Simulation summary

Q: What does SCAN give for ordered AgAlS0.5Se1.5 (C2) (remark: doubtful: it includes the strain energy of another functional's geometry)?
A: The ΔHf is -0.8 eV atom⁻¹.

Task: estimate the r²SCAN result for CaTa2Ni4 (P4/mmm).
Answer: ΔHf -0.2 eV atom⁻¹

Task: estimate the r²SCAN result for Sc2Tc3Si (P63/mmc).
Answer: ΔHf -0.5 eV atom⁻¹

Q: What does GGA-PBE give for Ba3Er2P4S16 (Pbcn)?
A: The ΔHf is -1.2 eV atom⁻¹.